* TaNb3Ni4 in I4mm, tetragonal: SevenNet-l3i5 (machine-learned potential) formation energy -0.20 eV per atom